Simulation summary

Zr2Se [Pnnm] by r²SCAN → unit cell volume 729.7 Å³, number of atoms in the cell 36
L12 Fe3Ga by r²SCAN → unit cell volume 48.28 Å³, number of formula units Z 1
CdZn3STe3 [R3m] by B1WC → unit cell volume (hexagonal axes) 645.2 Å³, number of formula units Z 3
Mg2SbPO6 [Cmcm] by r²SCAN → unit cell volume (Z = 4) 483.2 Å³
In4HfZrSi2O14 [Cm] by SevenNet-l3i5 (machine-learned potential) → unit cell volume 620.3 Å³, number of formula units Z 2, volume per atom 14.10 Å³
H2CdO2 [P-3m1] by MACE-MPA-0+D3(BJ) (machine-learned potential) → unit cell volume 50.53 Å³, number of formula units Z 1, volume per atom 10.11 Å³
Zn2InCrS5 [P63/mmc] by r2SCAN+rVV10 → unit cell volume 360.9 Å³, number of formula units Z 2, volume per atom 20.05 Å³
TiWB2 [Amm2] by PBE → unit cell volume 82.72 Å³, number of atoms in the cell 8
PdAlO2 [P63/mmc] by SevenNet-l3i5 (machine-learned potential) → unit cell volume 86.35 Å³, number of atoms in the cell 8
TaCdPbBi [P4/nmm] by r²SCAN → unit cell volume 199.8 Å³, number of atoms in the cell 8
C10H8As3O6Nb [C2] by rVV10 → unit cell volume (56 atoms) 763.7 Å³, volume per atom 13.64 Å³
Ba3Gd2P4S16 [Pbcn] by r2SCANh → unit cell volume 2563 Å³, number of atoms in the cell 100
ordered Hg0.25Mg0.75S0.875Se0.125 [P3m1] by r²SCAN → unit cell volume 382.0 Å³, number of atoms in the cell 16
MgBi2 [R-3m] by r2SCAN+rVV10 → unit cell volume (hexagonal axes, 27 atoms) 831.6 Å³, volume per atom 30.80 Å³
IrCuAl4 [R-3m] by PET-OMAD-S (machine-learned potential) → unit cell volume (hexagonal axes, Z = 3) 292.5 Å³
HfTa3Si4 [Pmmm] by PBEsol → unit cell volume (8 atoms) 126.1 Å³
LaPbO2Cl [P21/m] by PBEsol+D3 → unit cell volume 218.2 Å³, number of formula units Z 2, volume per atom 21.82 Å³
K2TiCl6 [P21/c] by MACE-MPA-0 (machine-learned potential) → unit cell volume 541.4 Å³, number of formula units Z 2
ordered HgSe0.5Te0.5 [P3m1] by r²SCAN → unit cell volume 522.4 Å³, number of atoms in the cell 16, volume per atom 32.65 Å³
VNCl4 [P-1] by r2SCAN+D4 → unit cell volume (12 atoms) 276.2 Å³, volume per atom 23.02 Å³
CuFeO2 [P3m1] by r2SCAN+U → unit cell volume 47.84 Å³, number of atoms in the cell 4, volume per atom 11.96 Å³
ordered Cd0.75Hg0.25S0.75Se0.25 [P3m1] by SevenNet-0 (machine-learned potential) → unit cell volume 218.7 Å³, number of atoms in the cell 8, volume per atom 27.33 Å³
Cd2HgO3 [Imm2] by LDA → unit cell volume (Z = 2) 195.1 Å³
Nb4V2Cu3Au [Amm2] by PET-OMAD-S (machine-learned potential) → unit cell volume (20 atoms) 297.1 Å³, volume per atom 14.86 Å³